Calculated properties

PBEsol run on Ag₂AlGaS₃Te (P1) finished: cell volume V = 182.2 Å³, number of formula units Z = 1
r2SCAN run on HfZrCSb (P6₃mc) finished: cell volume V (Z = 2) = 141.5 Å³
EAM (force field) run on AlTa (P3m1) finished: cell volume V = 105.3 Å³, number of atoms in the cell = 6, volume per atom = 17.55 Å³
HISS run on Nb3Ru (Fm-3m) finished: cell volume V (16 atoms) = 261.1 Å³